Bi3SbSeTe5 (space group Pm) / rev-vdW-DF2 / unit cell volume (Z = 1) 333.5 Å³
ordered ZrSi₀.₅Ge₀.₅O₄ (space group Pmmm, No. 47) / PBEsol / unit cell volume (12 atoms) 130.6 Å³
L12 Ni₃Ge / MS2 / unit-cell volume (4 atoms) 43.45 Å³
ordered Hg₀.₅Zn₀.₅Se (space group P3m1, No. 156) / PBEsol / cell volume V 102.0 Å³ / number of atoms in the cell 4
Zr2PdGa (space group P4/mmm) / rev-vdW-DF2 / cell volume V (4 atoms) 73.32 Å³
ZnPdF₆ (space group R3̄, No. 148) / rev-vdW-DF2 / volume of the unit cell (hexagonal axes, Z = 3) 292.6 Å³
Sr2ZrTiO6 (space group Fm-3m) / PET-MAD-S 1.6+D3(BJ) (machine-learned potential) / unit cell volume 516.0 Å³ / number of formula units Z 4
Li2MgH4 (space group I4/mmm) / WC / unit cell volume (Z = 2) 143.7 Å³ / volume per atom 10.27 Å³
ZrTe₂ (space group P3̄m1, No. 164) / vdW-DF2 / unit cell volume (3 atoms) 107.4 Å³
SrCdZnSi₂ (space group I4̄m2, No. 119) / PBEsol / unit cell volume 202.3 Å³ / number of atoms in the cell 10
Li₄BaBi₂ (space group R3̄m, No. 166) / HSE06 / unit cell volume (hexagonal axes, 21 atoms) 543.9 Å³
CaMn₂As₂ (space group P3̄m1, No. 164) / PET-OMat-S (machine-learned potential) (remark: not the ground state) / cell volume V 96.85 Å³ / number of atoms in the cell 5 / volume per atom 19.37 Å³
Hg₃UCl₁₂ (space group P3̄1m, No. 162) / HSE06+D3 / volume of the unit cell (Z = 1) 444.3 Å³ / volume per atom 27.77 Å³
MoCo₂PtSi₅ (space group Cm, No. 8) / MACE-MPA-0 (machine-learned potential) / unit cell volume 262.4 Å³ / number of atoms in the cell 18 / volume per atom 14.58 Å³
Ca2Pd3Ag (space group R-3m) / LDA / unit cell volume (hexagonal axes) 329.2 Å³ / number of formula units Z 3 / volume per atom 18.29 Å³
Rb₃Sr₂NpS₆ (space group C2/m, No. 12) / r²SCAN+rVV10 / volume of the conventional unit cell 703.4 Å³ / number of formula units Z 2
AlAsO₄ (space group I4₁md, No. 109) / r2SCAN / conventional cell volume 215.0 Å³ / number of atoms in the cell 24
TaW5CN5 (space group P3m1) / r2SCAN / unit cell volume (12 atoms) 128.6 Å³ / volume per atom 10.72 Å³
TaVO₅ (space group I4mm, No. 107) / PBE / volume of the conventional unit cell (Z = 2) 240.5 Å³ / volume per atom 17.18 Å³
SrP3 (space group C2/m) / HSE06 / unit cell volume 711.7 Å³ / number of atoms in the cell 32
Zn₂WO₄ (space group C2/c, No. 15) / HSE06 / unit cell volume 382.6 Å³ / number of atoms in the cell 28 / volume per atom 13.66 Å³
Cd₅HgS₂Te₄ (space group P3m1, No. 156) / r2SCAN / cell volume V (Z = 1) 381.8 Å³
SrTh(BO₃)₂ (space group R3̄, No. 148) / r2SCAN / volume of the conventional unit cell (hexagonal axes) 415.5 Å³ / number of formula units Z 3
La₂Ir₂O₇ (space group Imma, No. 74) / r2SCAN / unit cell volume (Z = 4) 572.0 Å³
Sc3In2GaN6 (space group C2/m) / SevenNet-l3i5 (machine-learned potential) / unit cell volume (Z = 2) 282.4 Å³ / volume per atom 11.77 Å³
ZnCr₂O₄ (space group Fd3̄m, No. 227) / r²SCAN0 / unit cell volume 569.0 Å³ / number of atoms in the cell 56
TiSi2-type TiGe₂ / PET-OMat-S (machine-learned potential) / cell volume (Z = 8) 388.6 Å³ / volume per atom 16.19 Å³
Ag₄HgF₁₂ (space group Immm, No. 71) / r2SCAN / unit cell volume 551.8 Å³ / number of atoms in the cell 34
InGa₂BAs₄ (space group Cm, No. 8) / PBEsol / volume of the unit cell 342.7 Å³ / number of atoms in the cell 16 / volume per atom 21.42 Å³
Zr2Te3 (space group R-3) / PBEsol / cell volume (hexagonal axes) 812.0 Å³ / number of atoms in the cell 30
ullmannite-type IrSbSe (space group P2₁3, No. 198) / r2SCAN / unit-cell volume (12 atoms) 241.8 Å³ / volume per atom 20.15 Å³
NbRuS4 (space group C2/m) / r2SCAN / unit cell volume (Z = 4) 480.2 Å³ / volume per atom 20.01 Å³